Computed values

Crystal  Space group  Theory  Result
HfN4NbTi2  Pmm2, #25  DFT-PBE  cell volume (Z = 1) 83.80 Å³
LuCoGa5  P4/mmm  DFT-PBEsol  cell volume (Z = 1) 113.5 Å³; volume per atom 16.21 Å³
BaNiInO4  Pmmn  r2SCAN+U  cell volume 417.5 Å³; number of formula units Z 4
KMn2O4Rb2  Cmcm, #63  PBE+U  cell volume 724.7 Å³; number of formula units Z 4; volume per atom 20.13 Å³
La2Al2Se  R-3m  PET-MAD-S 1.6 (machine-learned potential)  cell volume (hexagonal axes, 15 atoms) 406.5 Å³
Mo2CoNiGe2  Pmc21  PET-OMat-S (machine-learned potential)  cell volume 162.5 Å³; number of formula units Z 2
Cl2SnY2  P-3m1, #164  r2SCAN+rVV10  cell volume (5 atoms) 139.6 Å³
Cu2GaRuSc4  R-3m, #166  DFT-r2SCAN  cell volume (hexagonal axes) 415.7 Å³; number of atoms in the cell 24